{"compound": "orthorhombic Bi(SeO₃)Cl", "space_group": "P2₁2₁2₁", "method": "DFT-r2SCAN", "largest shear thickness coupling k2 [%]": 2.8, "largest clamped film e31f [C/m²]": 0.29, "largest harvesting figure [GPa]": 0.77}
{"compound": "tetragonal ScTi₂Mo", "space_group": "P4/mmm", "method": "DFT-r2SCAN", "density [g/cm³]": 5.31}
{"compound": "InCrS3", "space_group": "P21/m", "method": "r²SCAN+rVV10", "volume [Å³/atom]": 20.1}
{"compound": "orthorhombic CsTmSiS₄", "space_group": "P2₁2₁2₁", "method": "r²SCAN+rVV10", "nearest neighbours (Si–S) [Å]": 2.10, "nearest neighbours (Tm–S) [Å]": 2.72, "nearest neighbours (Cs–S) [Å]": 3.40}
{"compound": "Cu2CdSiSe4", "space_group": "Pmn21", "method": "r²SCAN+rVV10", "lattice thermal conductivity along a at 300 K by the Boltzmann equation in r2SCAN [W/(m K)]": 3.01, "lattice thermal conductivity along b at 300 K by the Boltzmann equation in r2SCAN [W/(m K)]": 2.16, "lattice thermal conductivity along c at 300 K by the Boltzmann equation in r2SCAN [W/(m K)]": 3.18, "free path beyond which half of the heat is carried at 300 K by the Boltzmann equation in r2SCAN [nm]": 131.0, "mean lattice thermal conductivity with one isotope of each element at 300 K by the Boltzmann equation in r2SCAN [W/(m K)]": 2.81, "share of the heat-carrying phonons' scattering that is by four-phonon collisions at 300 K by the Boltzmann equation in r2SCAN [%]": 15.4}
{"compound": "monoclinic La₅Au₂(110) surface", "space_group": "C2/c", "system": "La termination above Au", "method": "DFT-r2SCAN", "outer atoms move out from slab middle (La) [Å]": -0.41}
{"compound": "Pm3̄m SrTiO₃ (110) with a R3̄ TiNb₃O₆ (101̄1) overlayer", "method": "r²SCAN+rVV10 with HSE06 band edges", "valence offset (film less substrate) [eV]": 2.58, "conduction offset (film less substrate) [eV]": 0.595}
{"compound": "SrBAsO5", "space_group": "P3121", "method": "r²SCAN shifted to the HSE06 gap", "onset of direct absorption at 1 per μm [eV]": 6.49, "calculated onset above band gap [eV]": 0.97, "onset of direct absorption at 10 per μm [eV]": 7.25, "direct absorption at 589 nm [per μm]": 0.00, "efficiency of an ideal solar cell 0.5 μm thick by direct absorption [%]": 0.0}
{"compound": "monoclinic ZnMn₃(P₂O₇)₂", "space_group": "P2₁/c", "method": "r²SCAN+U", "elastic constant (C11) [GPa]": 90.4, "elastic constant (C12) [GPa]": 64.0, "elastic constant (C13) [GPa]": 71.2, "elastic constant (C22) [GPa]": 177, "elastic constant (C23) [GPa]": 89.7, "elastic constant (C33) [GPa]": 196}
{"compound": "Ge6S7", "space_group": "Cmcm", "method": "r²SCAN+D4", "net magnetic moment [μB/atom]": 0.00}
{"compound": "monoclinic Ir₃S₄", "space_group": "C2/m", "method": "DFT-r2SCAN", "elastic constant (C46) [GPa]": -8.8}
{"compound": "cubic MnCoTe", "space_group": "F4̄3m", "system": "-1.5% uniaxial strain parallel to [111]", "method": "PET-OMat-S (machine-learned potential)", "remark": "without LO-TO splitting", "highest zone-center phonon frequency [cm-1]": 238}
{"compound": "Mg2NbZn3", "space_group": "P4/mmm", "method": "DFT-r2SCAN", "density of states within about 0.2 eV of the Fermi level [states/eV per atom]": 0.380, "Drude plasma energy (mean over directions) [eV]": 5.115, "Drude plasma energy (in the basal plane) [eV]": 5.457, "Drude plasma energy (along c) [eV]": 4.352, "resistivity times mean free path, ρλ (mean over directions) [10⁻¹⁶ Ω m²]": 13.32, "resistivity times mean free path, ρλ (in the basal plane) [10⁻¹⁶ Ω m²]": 11.87}
{"compound": "tetragonal LaNi₉Si₂", "space_group": "I4₁/amd", "method": "DFT-r2SCAN", "formation energy [eV/atom]": -0.43}
{"compound": "Ge3S2Se", "space_group": "Cmcm", "method": "PET-OMAD-S (machine-learned potential)", "remark": "without LO-TO splitting", "highest zone-center phonon frequency [cm-1]": 223}
{"compound": "hexagonal Mg₆CuIn₂", "space_group": "P6̄2m", "method": "DFT-r2SCAN", "field gradient Vzz (Cu) [×10²¹ V/m²]": 1.57, "field gradient's asymmetry (Cu)": 0.00, "quadrupole coupling size (Cu) [MHz]": 8.34, "highest NQR line (Cu) [MHz]": 4.17, "field gradient Vzz (In) [×10²¹ V/m²]": 12.1, "field gradient's asymmetry (In)": 0.00}